Computed values

## Nb$_5$MoSn$_2$ in P$\bar{4}$m2
PET-OMat-S (machine-learned potential) results
volume of the conventional unit cell: 148.0 Å³
number of formula units Z: 1

## γ-nickel
PBE results
unit-cell volume: 43.51 Å³
number of atoms in the cell: 4

## ordered Sr$_{0.5}$Ca$_{1.5}$Ag$_3$Ga in R3m
PET-MAD-S 1.6 (machine-learned potential) results
volume of the unit cell (hexagonal axes): 798.6 Å³
number of atoms in the cell: 36

## Sr$_{12}$Al$_{14}$O$_{33}$ (S12A7) in I$\bar{4}$
r2SCAN results
cell volume (Z = 2): 1869 Å³

## Sc$_6$InSn in P4/mmm
r2SCAN results
volume of the conventional unit cell (8 atoms): 184.6 Å³
volume per atom: 23.08 Å³

## ScZrIr$_2$ in Cmmm
mBEEF results
unit-cell volume: 135.6 Å³
number of atoms in the cell: 8
volume per atom: 16.95 Å³

## BaCaPd$_4$Si$_4$ in C2
r2SCAN results
unit cell volume: 417.4 Å³
number of formula units Z: 2

## CsCd$_2$InBr$_8$ in P$\bar{1}$
r²SCAN+rVV10 results
unit-cell volume (12 atoms): 403.0 Å³

## PbS$_2$ (lead disulfide) in Pnnm
r2SCAN results
volume of the conventional unit cell (6 atoms): 168.9 Å³

## La$_3$AgAl$_3$Ge$_2$ in P$\bar{6}$2m
SevenNet-0 (machine-learned potential) results
cell volume V: 209.3 Å³
number of atoms in the cell: 9

## pyrochlore In$_2$Ru$_2$O$_7$
r2SCAN results
unit cell volume: 997.0 Å³
number of formula units Z: 8

## Zr3TiO8 in Amm2
PBEsol results
volume of the conventional unit cell: 259.3 Å³
number of atoms in the cell: 24
volume per atom: 10.81 Å³

## KScNb$_2$O$_6$ in I$\bar{4}$2m
SevenNet-l3i5 (machine-learned potential) results
unit-cell volume: 250.6 Å³
number of formula units Z: 2

## V$_4$ZnC$_2$S in P$\bar{6}$m2
r²SCAN+SOC results
cell volume V: 92.24 Å³
number of atoms in the cell: 8
volume per atom: 11.53 Å³

## W2Si3 in I4/mmm
r2SCAN results
unit cell volume (Z = 2): 136.7 Å³

## ordered Cs$_{0.25}$K$_{0.75}$HfTe$_2$ in R3m
HISS results
unit cell volume (hexagonal axes): 1525 Å³
number of atoms in the cell: 48
volume per atom: 31.77 Å³